compound  symmetry  method  cell volume (hexagonal axes, Z = 6) [Å³]  volume per atom [Å³]
SrTiO3  R-3  SOGGA  389.2  12.97